NaNbN2 (space group R-3m); r2SCANh; calculated energy band gap 1.92 eV
In$_{2}$AlSb$_{3}$ (indium aluminum antimonide) (space group I$\bar{4}$m2, no. 119), Sb$_{\mathrm{Al}}$ center; r2SCAN+rVV10 with HSE06 band edges; ZPL energy for hole capture by the 0 charge state 0.55 eV; Franck-Condon shift d$_{FC}$ for capture of a hole by a center of charge 0 0.10 eV; avg. phonon energy (h⁺ capture at q = 0) 23 meV; classical energy barrier for hole capture by multiphonon emission at charge 0 0.51 eV; vertical emission energy for radiative hole capture by the 0 state 0.45 eV; emission FWHM at room temperature for hole capture in charge state 0 0.17 eV
intermetallic Zr$_{6}$MnCu (space group I4/mmm, no. 139); DFT (r2SCAN); elastic tensor component C$_{11}$ 140 GPa; elastic tensor component C$_{12}$ 69.0 GPa; elastic tensor component C$_{13}$ 80.8 GPa; elastic tensor component C$_{33}$ 119 GPa; elastic tensor component C$_{44}$ 54.5 GPa; elastic tensor component C$_{66}$ 39.1 GPa
amorphous SiO2, Zn on Si's site, mean over sites; hybrid DFT (HSE06) (remark: this method failed its lab check; a learned potential made the glass; HSE06 spreads holes too much in silica); (-2/-1) defect level above the top of the valence band 3.94 eV; (-2/-1) defect level below the bottom of the conduction band 3.55 eV
Sc6AuSb2 (space group P-62m); DFT (r2SCAN); atomic volume 23.0 Å3/atom
RbNbOBr$_{2}$Cl$_{2}$ (space group C2, no. 5); r2SCAN+rVV10; calculated E$_{g}$ (direct) 2.26 eV
Zr$_{4}$GaP (zirconium gallium phosphide) (space group P4/mcc, no. 124); DFT (r2SCAN); L* value 78; color coordinate a* 1; CIE b* 2; C* 2
BiCdSe$_{2}$I (space group C2/m, no. 12); r2SCAN+rVV10; average phonon frequency of the Bi atoms 73 cm^-1; average phonon frequency of the Cd atoms 84 cm^-1; average phonon frequency of the Se atoms 134 cm^-1; average phonon frequency of the I atoms 75 cm^-1
intermetallic HfCo$_{6}$Zn$_{5}$ (space group Cmmm, no. 65); v2-sregTM; calculated energy band gap 0.00 eV
Ga3AlN4 (space group Pm), O on N's site, site 1b at 0.87 0.5 0.16, in the growth that favours it most; r2SCAN with HSE06 band edges; E$_{f}$(q = +1, E$_{F}$ = E$_{VBM}$) -1.51 eV; E$_{f}$(q = 0, E$_{F}$ = E$_{VBM}$) 2.17 eV; E$_{f}$(q = -1, E$_{F}$ = E$_{VBM}$) 6.41 eV
NaAcOsO$_{6}$ (sodium actinium osmium oxide) (space group P312, no. 149); DFT (r2SCAN); 2p orbital population per O atom (occupied states) 4.7; mean energy of the filled oxygen 2p states measured from the valence band edge -1.91 eV
Hf$_{3}$NbO$_{8}$ (hafnium niobium oxide) (space group Cmmm, no. 65), +4.5% uniaxial deformation along [010]; PET-MAD-S 1.6 (machine-learned potential); atomic volume 11.0 Å3/atom
intermetallic Nb$_{3}$Pd$_{2}$ (space group I4/mmm, no. 139); DFT (r2SCAN); atomic volume 16.5 Å3/atom
intermetallic Sr$_{2}$IrZn (space group R3m, no. 160); r2SCAN+rVV10; absorptive part of the interband relative permittivity at 3 eV 5.5; absorptive part of the interband relative permittivity at 5 eV 2.0
Na$_{6}$Zn(SO$_{4}$)$_{4}$·2H$_{2}$O (space group P$\bar{1}$, no. 2); r2SCAN shifted to the HSE06 gap; refractive index n (λ → ∞) 1.54; electronic dielectric constant 2.37; index of refraction at 589 nm 1.55; Δn (long-wavelength limit) 0.023; birefringence Δn at 589 nm 0.024; ν$_{d}$ 84
Ag$_{7}$BiF$_{12}$ (silver bismuth fluoride) (space group R$\bar{3}$, no. 148); DFT (r2SCAN); logarithmic derivative of the magnetic moment with respect to volume -0.01; inverse volume compressibility 35.5 GPa